Formula & Space group & Method & Result \\
\hline
monoclinic Au$_{8}$AlSn$_{2}$ & C2/m & r2SCAN & unit cell volume (Z = 2) 434.1 Å³ \\
tetragonal Th$_{2}$Sb & I4/mmm & PBE & unit cell volume (12 atoms) 368.2 Å³ \\
YSc2ZnN & P4/mmm & r2SCAN & unit cell volume (Z = 1) 92.40 Å³ \\
orthorhombic Sr$_{2}$AgAuCu$_{2}$Si$_{4}$ & C222 & PBEsol & unit cell volume 363.6 Å³; number of atoms in the cell 20 \\